Simulation summary

r2SCAN (Freysoldt) predicts that 3-fold coordinated VO with a neighboring Mg atom in HfO₂ for Δμ(O) = −2 eV has a depth of the first electron of 1.05 eV, a correlation energy U of 0.739 eV and a binding energy of 1.77 eV.